Calculated properties

| formula | space group | functional | remark | single-crystal elastic constant C11 [GPa] | single-crystal elastic constant C12 [GPa] | single-crystal elastic constant C13 [GPa] | single-crystal elastic constant C33 [GPa] | single-crystal elastic constant C44 [GPa] | single-crystal elastic constant C66 [GPa] |
|---|---|---|---|---|---|---|---|---|---|
| triclinic FeGe(OH)6 | P1 | HSE06+D3 | D3 may have made this false; in the model cell's axes, which needn't be the real crystal's | 175 | 40.3 | 42.7 | 192 | 41.6 | 45.9 |